{"compound": "AlNiIrZr", "space_group": "F-43m, No. 216", "method": "PBEsol+DMFT", "Sommerfeld coefficient γ [mJ/(mol K²)]": 6.860}
{"compound": "Na2CsTe2", "space_group": "P2_1/m, No. 11", "method": "r2SCAN+rVV10", "energy above hull (E_hull) [meV/atom]": 51, "cohesive energy [eV/atom]": 2.66, "electronic density of states at the Fermi level N(E_F) [per eV per atom]": 0.06, "band-structure Sommerfeld coefficient γ_band [mJ/(mol K²)]": 0.65, "ρ [g/cm³]": 3.90, "formation energy with SOC [eV/atom]": -1.048}
{"compound": "Ga3CoSc", "space_group": "Pm-3m, No. 221", "method": "r²SCAN", "energy above hull (E_hull) [meV/atom]": 19, "cohesive energy [eV/atom]": 3.93, "electronic density of states at the Fermi level N(E_F) [per eV per atom]": 0.37, "band-structure Sommerfeld coefficient γ_band [mJ/(mol K²)]": 4.40, "ρ [g/cm³]": 6.91}
{"compound": "AuSbS", "space_group": "P2_13, No. 198", "method": "r²SCAN", "energy above hull (E_hull) [meV/atom]": 103, "cohesive energy [eV/atom]": 3.05, "electronic density of states at the Fermi level N(E_F) [per eV per atom]": 0.62, "band-structure Sommerfeld coefficient γ_band [mJ/(mol K²)]": 4.38, "ρ [g/cm³]": 8.44, "formation energy with SOC [eV/atom]": -0.074}
{"compound": "ordered Zr1.5Ti0.5CSe", "space_group": "P3m1, No. 156", "method": "r²SCAN", "energy above hull (E_hull) [meV/atom]": 20, "cohesive energy [eV/atom]": 6.58, "electronic density of states at the Fermi level N(E_F) [per eV per atom]": 0.20, "band-structure Sommerfeld coefficient γ_band [mJ/(mol K²)]": 1.88, "ρ [g/cm³]": 6.64}
{"compound": "amorphous 60SnO2-40ZnO (mol%)", "method": "r2SCAN+rVV10", "remark": "a learned potential made the glass", "S_vib(300 K) [k_B per atom]": 2.51, "energy of zero-point motion [meV/atom]": 65.0}
{"compound": "ZrAu2", "space_group": "I4/mmm", "method": "PET-OMAD-S (machine-learned potential)", "frequency of the lowest Γ-point optical mode (negative values denote imaginary frequencies) [cm-1]": 109.2, "coefficient of linear expansion at 300 K averaged over the three principal axes [×10⁻⁶ K⁻¹]": 11.88, "CTE perpendicular to c at 300 K [×10⁻⁶ K⁻¹]": 14.29, "c-axis coefficient of thermal expansion (CTE) at 300 K [×10⁻⁶ K⁻¹]": 7.074, "mean Gruneisen parameter ⟨γ⟩ (300 K)": 2.444, "C_p at 300 K [J/(mol K)]": 74.67}
{"compound": "ScY2As2", "space_group": "P4/mbm, No. 127", "method": "r²SCAN", "energy above hull (E_hull) [meV/atom]": 82, "cohesive energy [eV/atom]": 4.97, "electronic density of states at the Fermi level N(E_F) [per eV per atom]": 0.70, "band-structure Sommerfeld coefficient γ_band [mJ/(mol K²)]": 8.25, "ρ [g/cm³]": 5.44}
{"compound": "copper scandium oxide (CuScO2)", "space_group": "C2/m, No. 12", "method": "GGA-PBEsol", "remark": "doubtful: it relaxed to a cell whose proportions differ from the given one's by over 8%", "coefficient of linear expansion at 300 K averaged over the three principal axes [×10⁻⁶ K⁻¹]": 2.104, "mean Gruneisen parameter ⟨γ⟩ (300 K)": 0.342, "C_p at 300 K [J/(mol K)]": 78.80, "entropy at 298.15 K [J/(mol K)]": 89.68}
{"compound": "Ag14MgSb", "space_group": "Amm2, No. 38", "method": "r²SCAN", "energy above hull (E_hull) [meV/atom]": 46, "cohesive energy [eV/atom]": 2.79, "electronic density of states at the Fermi level N(E_F) [per eV per atom]": 0.25, "band-structure Sommerfeld coefficient γ_band [mJ/(mol K²)]": 9.3, "ρ [g/cm³]": 9.61, "formation energy with SOC [eV/atom]": -0.008}
{"compound": "CoPrSb3", "space_group": "Pbcm, No. 57", "method": "r²SCAN", "energy above hull (E_hull) [meV/atom]": 64, "electronic density of states at the Fermi level N(E_F) [per eV per atom]": 0.43, "band-structure Sommerfeld coefficient γ_band [mJ/(mol K²)]": 5.05, "ρ [g/cm³]": 7.79, "M_tot (excl. 4f) [μB per formula unit]": 0.00}
{"compound": "FeB-type hafnium monosilicide (HfSi)", "space_group": "Pnma, No. 62", "method": "r2SCAN, harmonic, at constant volume", "harmonic heat capacity C_V at 298 K (r2SCAN) [J/(mol K)]": 44.0}
{"compound": "ordered Sc3PTe0.5Se1.5", "space_group": "C2/m, No. 12", "method": "r²SCAN", "energy above hull (E_hull) [meV/atom]": 39, "cohesive energy [eV/atom]": 5.14, "electronic density of states at the Fermi level N(E_F) [per eV per atom]": 0.35, "band-structure Sommerfeld coefficient γ_band [mJ/(mol K²)]": 4.92, "ρ [g/cm³]": 4.64, "formation energy with SOC [eV/atom]": -1.736}
{"compound": "Au6CaGe2", "space_group": "P4/mmm, No. 123", "method": "r²SCAN", "energy above hull (E_hull) [meV/atom]": 46, "cohesive energy [eV/atom]": 3.63, "electronic density of states at the Fermi level N(E_F) [per eV per atom]": 0.29, "band-structure Sommerfeld coefficient γ_band [mJ/(mol K²)]": 6.21, "ρ [g/cm³]": 13.15, "formation energy with SOC [eV/atom]": -0.257}
{"compound": "Cu2AuNi3", "space_group": "P6/mmm, No. 191", "method": "PBEsol+DMFT", "Sommerfeld coefficient γ [mJ/(mol K²)]": 51.618}
{"compound": "a-Ge23As18Sb18Se41", "method": "r2SCAN+rVV10", "remark": "a learned potential made the glass", "S_vib(300 K) [k_B per atom]": 4.96, "energy of zero-point motion [meV/atom]": 25.8}